Simulation summary

When Ce on Al's site in amorphous Al2O3 is calculated with hybrid DFT (HSE06) (remark: this method failed its lab check; a learned potential made the glass), the standard deviation over sites of the transition level above valence band (+1/0) is 0.50 eV.

We ran hybrid DFT (HSE06) on Ir at the Si position in O66.67Si33.33 glass (remark: this method failed its lab check; a learned potential made the glass; HSE06 spreads holes too much in silica) and found that its standard deviation over sites of the transition level above valence band (+1/0) is 0.34 eV, its standard deviation over sites of the transition level above valence band (0/-1) is 0.07 eV and its standard deviation over sites of the transition level above valence band (-1/-2) is 0.36 eV.

We ran hybrid DFT (HSE06) on Pb at the Hf position in Hf16.67O66.67Si16.67 glass (remark: this method failed its lab check; a learned potential made the glass) and found that its standard deviation over sites of the transition level above valence band (0/-1) is 0.35 eV, its standard deviation over sites of the transition level above valence band (-1/-2) is 0.28 eV and its standard deviation over sites of the transition level above valence band (0/-2) is 0.28 eV.

We ran hybrid DFT (HSE06) on C at the O position in O66.67Te33.33 glass (remark: this method failed its lab check; a learned potential made the glass; the carrier often lies away from the defect) and found that its standard deviation over sites of the transition level above valence band (+2/+1) is 0.42 eV, its standard deviation over sites of the transition level above valence band (+1/0) is 0.26 eV, its standard deviation over sites of the transition level above valence band (0/-1) is 0.30 eV and its standard deviation over sites of the transition level above valence band (-1/-2) is 0.17 eV.